Simulation summary

- NaYSiO₄ (sodium yttrium orthosilicate) (space group Pnma): Boltzmann equation in r2SCAN share of the lattice thermal conductivity that is tunnelling between modes at 300 K by the Boltzmann equation in r2SCAN 6.52 %, ratio of the best direction's lattice thermal conductivity to the worst's at 300 K by the Boltzmann equation in r2SCAN 1.41, lattice thermal conductivity in r2SCAN at 300 K in the worst direction 4.54 W/(m K), mean width of the phonons, as a share of their frequency, at 300 K by the Boltzmann equation in r2SCAN 1.58 %, mean lattice thermal conductivity at 300 K by the Boltzmann equation in r2SCAN 5.48 W/(m K)
- LaIr2O6 (space group P-31m): r2SCAN meta-GGA magnetic moment 0.00 μB per atom
- CuNaKCl₃ (space group Cmcm): r2SCAN meta-GGA quadrupole coupling size (Na) 0.392 MHz, highest NQR line (Na) 0.202 MHz, field gradient Vzz (Cu) -2.73 ×10²¹ V/m², field gradient's asymmetry (Cu) 0.34, quadrupole coupling size (Cu) 14.5 MHz, highest NQR line (Cu) 7.39 MHz
- CaRhAlSi2 (space group I-4m2): r2SCAN meta-GGA shear modulus 65.8 GPa, Young's modulus 166 GPa, Poisson ratio 0.26, density 4.43 g/cm³, hydrostatic bulk modulus 113 GPa, universal anisotropy index 0.15